DFT results

Crystal, Symmetry, System, Functional, Remark, Result
HgIn₂Se₃S, "R-3m, No. 166", no spin, r²SCAN+rVV10, -, theoretical least direct gap 0.33 eV
Nd4N2Se3, C2/c, -, r2SCAN, -, "rms displacement at 298 K (Se, a) 0.088 Å; rms displacement at 298 K (Se, b) 0.089 Å; rms displacement at 298 K (Se, c) 0.109 Å"
NbC(100)/ML SnSe₂, -, -, r²SCAN+rVV10, -, unrelaxed work of separation 1.08 J/m²; spacing 2.74 Å; work function of the contact 3.78 eV; change of vacuum level on adding the sheet 1.17 eV
La2Nb2SiO9, C2/m, -, GW (G₀W₀@r²SCAN), -, theoretical band gap 1.59 eV
KSnSb, P63mc, electrons, r²SCAN + SOC, "The undoped crystal's own electrons and holes change the coefficient by 10 μV/K or more up to 10¹⁸ per cm³ at 600 K and up to 10¹⁹ at 900 K, and the second set's often at heavier doping and lower temperature too. Those values hang on the gap, and on giving electrons and holes the same relaxation time. r2SCAN usually makes a gap too narrow. HSE06 gives these bands a gap of 0.64 eV", highest power factor over relaxation time (300 K) 17 ×10¹⁰ W/(m K² s); highest power factor over relaxation time (600 K) 47 ×10¹⁰ W/(m K² s); highest power factor over relaxation time (900 K) 84 ×10¹⁰ W/(m K² s)
CaGa₂O₄ (calcium gallate), "Pna2₁, No. 33", at 600 K, r2SCAN, -, lattice thermal conductivity 1.4 W/(m K); isotopically pure lattice thermal conductivity 1.4 W/(m K); lattice thermal conductivity in 100 nm grains 1.3 W/(m K); lattice thermal diffusivity 0.48 mm²/s; isochoric heat capacity 2.94 MJ/(m³ K); heat capacity weighted anharmonic linewidth percent of frequency 5.5
LiK₂BiI₆, "R3, No. 146", -, PBEsol, -, volume 40.0 Å³ per atom
B₈O, "Pm, No. 6", at 600 K, r2SCAN, -, cubic forces at classical thermal displacements percent of harmonic 16; four phonon percent of heat carrying phonons scattering 3; tunnelling percent of conductivity 2
Pd7Ga2Sn, I4/mmm, 119Sn Mössbauer spectrum, r2SCAN, -, isomer shift against CaSnO3 or SnO2 (Sn) 1.58 mm/s; quadrupole splitting (Sn) 0.27 mm/s; field gradient Vzz (Sn) -3.23 ×10²¹ V/m²; field gradient's asymmetry (Sn) 0.00
HfMn₂Ga₄, "I4/mmm, No. 139", -, r2SCAN, -, field gradient Vzz (Hf) 13.7 ×10²¹ V/m²; field gradient's asymmetry (Hf) 0.01; quadrupole coupling size (Hf) 1116 MHz; highest NQR line (Hf) 239 MHz; field gradient Vzz (Mn) -5.57 ×10²¹ V/m²; field gradient's asymmetry (Mn) 0.03
K₂PdCl₄ (potassium tetrachloropalladate(II)), "P4/mmm, No. 123", mobile holes (h⁺), r²SCAN + SOC, -, Seebeck coefficient at 300 K (doping 1e+18 per cm³) 720 μV/K; Seebeck coefficient at 300 K (doping 1e+19 per cm³) 521 μV/K; Seebeck coefficient at 300 K (doping 1e+20 per cm³) 324 μV/K; Seebeck coefficient at 300 K (doping 1e+21 per cm³) 132 μV/K
arsenopyrite-type RuSbTe, P21/c, at 600 K, r2SCAN, -, lattice thermal conductivity within one 100 nm grain (a) 5.5 W/(m K); lattice thermal conductivity within one 100 nm grain (b) 5.8 W/(m K); lattice thermal conductivity within one 100 nm grain (c) 5.7 W/(m K)
Na₄La₃NpTe₈, "R-3m, No. 166", -, r²SCAN+rVV10, -, mean Bader charge (Na) 0.86 e; mean Bader charge (La) 1.75 e; mean Bader charge (Np) 1.69 e; mean Bader charge (Te) -1.29 e
Fm-3m Mg₂Si(110)/R-3m RbLaO₂(10-14) heterojunction, -, -, r²SCAN+rVV10 with HSE06 band edges, -, valence offset (film less substrate) 2.89 eV; conduction offset (film less substrate) -1.32 eV
Mg2Al3B10, P6/mmm, "Ag substituting for Mg, 25% Ag", r2SCAN, -, lattice constant a 3.022 Å; lattice constant c 17.00 Å; mean distance from the doped site to its 12 nearest neighbours 2.815 Å; change in volume per atom 1.986 %
Mg5In4, I4/mmm, -, r2SCAN, -, unscreened plasma energy of free electrons 7.51 eV; least unscreened plasma energy over polarisations 7.45 eV; lowest plasmon 11.36 eV; plasmonic quality −ε1/ε2 at 633 nm 1.8; sunlight absorbed by an opaque piece 13 %; daylight through a 10 nm film 15 %